ScIrRu2 (P4/mmm) was studied in r2SCAN meta-GGA, where its cell volume V (Z = 1) equals 59.61 Å³.

Within sX-LDA, LiSrP (P-6m2) is found to have a unit cell volume of 64.12 Å³ and a number of formula units Z of 1.

krypton (P63/mmc) was studied in DFT-LDA, where its cell volume equals 75.08 Å³ and its number of atoms in the cell equals 2.

VNi3Se4 (P-43m) was studied in DFT (PBEsol), where its conventional cell volume equals 151.3 Å³ and its number of formula units Z equals 1.

Within r2SCAN+rVV10, AgGeSb2 (Pm) is found to have a cell volume V of 1998 Å³ and a number of formula units Z of 20.

ordered SnSe0.75S0.25 (Pm-3m) was studied in DFT (PBE), where its unit cell volume (8 atoms) equals 216.5 Å³.

Ca2FeTaO6 (P4/mmm) was studied in SevenNet-0 (machine-learned potential), where its unit cell volume equals 126.0 Å³ and its number of formula units Z equals 1.

Ag2MgGeTe4 (I-4) was studied in r2SCAN+rVV10, where its unit cell volume equals 503.0 Å³, its number of formula units Z equals 2 and its volume per atom equals 31.44 Å³.

Within r2SCAN meta-GGA, Cd2Be6S5Te3 (P3m1) is found to have a unit cell volume (16 atoms) of 320.7 Å³ and a volume per atom of 20.04 Å³.

cerussite (lead carbonate) (Pnma) was studied in r2SCAN meta-GGA, where its unit cell volume equals 270.0 Å³ and its number of atoms in the cell equals 20.

Within DFT (PBEsol), IrNi3Cu6Al2 (P3m1) is found to have a conventional cell volume of 140.3 Å³ and a number of atoms in the cell of 12.

Within DFT (PBE), PtNi3SiGe3 (Pm) is found to have a cell volume V of 114.4 Å³ and a number of atoms in the cell of 8.